First-principles data

crystal; space group; system; method; remark; net spin magnetization integrated over the cell [μ_B]; largest atomic spin magnetic moment [μ_B]
4H-SiC; P63mc; Rh substituting for Si (site 2 of 2), 1 in 16; PBEsol; doubtful; 0.250; 0.084
chalcopyrite magnesium silicon phosphide; I-42d; substitutional Bi on the Si site (Bi_Si), 1 out of 10; optB86b-vdW; -; 0.947; 0.079
TaLi6KO6; R-3m; neutral vacancy on the Ta sublattice (V_Ta), cell size N_atoms = 56; r²SCAN; -; 5; 0.687
MnMg2I6; -; neutral vacancy on the I sublattice (V_I) in a sheet, cell size N_atoms = 36; vdW-DF-C09; -; 19; 4.324
AlBrI2; Cm; neutral Al self-interstitial (Al_i), cell size N_atoms = 36; optPBE-vdW; -; 1; 0.100
Y2VO5; C2/c; Ca substituting for V, 1 in 4; TASK; -; 1; 1.005
HfSiO4; I41/amd; Na substituting for Hf, 16.7% Na; PBEsol; doubtful: the moment doesn't fit the electron count, so bands are partly filled on this k-mesh; 2.778; 0.401
magnesium cyanamide; R-3m; substitutional Cr on the Mg site (Cr_Mg), 1 out of 16; r²SCAN; -; 4.001; 3.654
magnesium metavanadate; C2/m; substitutional Sc on the vanadium site (Sc_V), 1 out of 6; PBEsol+SOC; doubtful: the run may have ended in a false, metastable or unconverged electronic or spin state; 0.353; 0.327
WBa2O5; Pnma; substitutional Cs on the Ba site (Cs_Ba) (site 1 of 2), 1 out of 8; r²SCAN; -; 1; 0.274